Computed values

Calculations on Br6 Sn2 Tl1 (space group C2/m) with r2SCAN+rVV10 yield a thallium electric field gradient (V_zz) of 7.29 ×10²¹ V/m², an asymmetry parameter η of the Tl EFG tensor of 0.21, a tin electric field gradient (V_zz) of -5.88 ×10²¹ V/m² and an asymmetry parameter η of the Sn EFG tensor of 0.39.

With DFT-r2SCAN, we obtain for Ge1 Nb1 Zr2 (space group P4/mmm) a zirconium electric field gradient (V_zz) of 3.47 ×10²¹ V/m², an asymmetry parameter η of the Zr EFG tensor of 0.00, a modulus of the zirconium nuclear quadrupole coupling e²Qq/h of 14.8 MHz, a frequency of the uppermost Zr NQR line of 4.43 MHz, a niobium electric field gradient (V_zz) of 6.25 ×10²¹ V/m² and an asymmetry parameter η of the Nb EFG tensor of 0.00.